{"compound": "La2O2(O2)", "space_group": "Immm", "method": "DFT-r2SCAN", "average net Bader charge per La atom [e]": 2.12, "average net Bader charge per O atom [e]": -1.06}
{"compound": "C10H16Ag2Br4N4", "space_group": "P2_1/c", "method": "r²SCAN+rVV10", "C46 [GPa]": 1.0}